Within r2SCAN meta-GGA, V(Sr)⁰ in Sr₃Cu₂Cd₂As₄ (No. 164) (site 2c at 0 0 0.26, Sr-rich) is found to have a unrelaxed formation energy of 3.39 eV and a change of net moment of 0.0 μB.
V(Ba)⁰ in BaSi (No. 63) (Ba-rich) was studied in r2SCAN meta-GGA, where its unrelaxed formation energy equals 2.32 eV.
Within r2SCAN meta-GGA, V(Se)⁰ in Sr₃SeF₃ (No. 148) (Se-rich) is found to have a unrelaxed formation energy of 5.06 eV and a change of net moment of 0.0 μB.
A neutral Ge vacancy in ScCuGe (P-62m) (site 1a at 0 0 0, Ge-rich) was studied in r2SCAN meta-GGA, where its unrelaxed formation energy equals 2.89 eV and its change of net moment equals 0.0 μB.